Computed values

| compound | symmetry | theory | largest sphere-integrated V moment magnitude [μB] | largest sphere-integrated O moment magnitude [μB] |
|---|---|---|---|---|
| Sc2V2O7 | C2/m | DFT-HSE06 | 0.81 | 0.26 |